Calculated properties

formula; space group; case; theory; remark; result
Cd2GeSiAs4; I-4; -; r²SCAN + SOC; The undoped crystal's own electrons and holes change the coefficient by 10 μV/K or more up to 10¹⁸ per cm³ at 900 K, and the second set's often at heavier doping and lower temperature too. Those values hang on the gap, and on giving electrons and holes the same relaxation time. r2SCAN usually makes a gap too narrow. HSE06 gives these bands a gap of 1.01 eV; "undoped conductivity over relaxation time (600 K) 0.0058 ×10¹⁸ per Ω m s; undoped conductivity over relaxation time (900 K) 0.086 ×10¹⁸ per Ω m s"
Cd4HgSeTe4; I-4; ε_[110] = +2.4%, uniaxial; PET-MAD-S 1.6 (machine-learned potential); -; lowest optical phonon at the zone centre (negative if imaginary) 32.40 cm⁻¹